r2SCAN gives CoNb<sub>3</sub>S<sub>6</sub> (space group P6<sub>3</sub>22, #182) an isochoric molar heat capacity at 50 K of 31 J/(mol K), an isochoric molar heat capacity at 100 K of 99 J/(mol K), an isochoric molar heat capacity at 200 K of 185 J/(mol K), an isochoric molar heat capacity at 298 K of 217 J/(mol K), an isochoric molar heat capacity at 600 K of 241 J/(mol K) and an isochoric molar heat capacity at 1000 K of 246 J/(mol K).